Computed values

Crystal  Symmetry  Case  Method  Result
tetragonal Al8 Fe4 Ho1  I4/mmm  -  r²SCAN  interband ε2 (3 eV) 15; interband ε2 (5 eV) 12
B<sub>2</sub>CS  I-42d  -  r²SCAN  energy of formation -0.2 eV per atom
BaBi2HfO6  R3  +2.25% shear strain between [0001] and [1-100]  HSE06  computed band gap 4.1 eV
Ga<sub>7</sub>AlP<sub>8</sub>  F-43m  -  r²SCAN + spin-orbit coupling  undoped Seebeck coefficient with scattering by density of states (900 K) -90 μV/K
LaScCu2Si2  P-3m1  -  HSE06  computed band gap 0.0 eV
RbNp<sub>2</sub>Cl<sub>7</sub>  Cmmm  -  r²SCAN+rVV10  net moment 0.8 μB per atom
SrZnW<sub>2</sub>O<sub>8</sub>  I-4  -  GGA-PBEsol  mean electron mass 0.82 electron masses
ScAl<sub>3</sub>C<sub>3</sub>  P6<sub>3</sub>/mmc  -  r²SCAN  distance to the next valence band 0.28 eV
Sb2S3  P21/c  +0.8% biaxial strain in the (010) plane  r²SCAN+D3(BJ)  lowest optical phonon at the zone centre (negative if imaginary) 28.36 cm⁻¹
Ca<sub>4</sub>IrAu  C2/c  -  r²SCAN  volume 28 Å³ per atom
(10-11) ThCo<sub>2</sub>H<sub>6</sub> surface  P6/mmm  -  r²SCAN  work function 3.7 eV
BaSr<sub>2</sub>Au  R-3m  -  r²SCAN  sizes of spin moments (with spin-orbit coupling, Ba) 0.16 μB